DFT results

We ran DFT (r2SCAN) on LaRhPt (space group Imma) and found that its lanthanum 5d density of states at the Fermi energy per eV per lanthanum atom is 0.60, its lanthanum 4f density of states at the Fermi energy per eV per lanthanum atom is 0.087, its rhodium 4d density of states at the Fermi energy per eV per rhodium atom is 0.60 and its platinum 5d density of states at the Fermi energy per eV per platinum atom is 0.33.